compound, space group, theory, result
Na2O, I4_1/amd, SevenNet-l3i5 (machine-learned potential), volume of the conventional unit cell (12 atoms) 191.4 Å³; volume per atom 15.95 Å³
LuSc3Ni2Ga2, I4mm, SevenNet-0 (machine-learned potential), volume of the conventional unit cell (16 atoms) 287.4 Å³; volume per atom 17.96 Å³
Ta7Co, Im-3m, HSE06, volume of the conventional unit cell 272.4 Å³; number of atoms in the cell 16
ordered Ge0.5Si2.5N4, I-4, PBE, volume of the conventional unit cell (28 atoms) 281.6 Å³
rock-salt GeSe, Fm-3m, r²SCAN, volume of the conventional unit cell (8 atoms) 177.2 Å³; volume per atom 22.16 Å³
Ga2Al3Sb2P3, Cm, r²SCAN, volume of the conventional unit cell 470.3 Å³; number of formula units Z 2; volume per atom 23.52 Å³
Ba2La2ZnW2O12, R-3, r²SCAN, volume of the conventional unit cell (hexagonal axes) 771.8 Å³; number of formula units Z 3
In8O8STe3, P4/mmm, PBEsol, volume of the conventional unit cell 337.7 Å³; number of formula units Z 1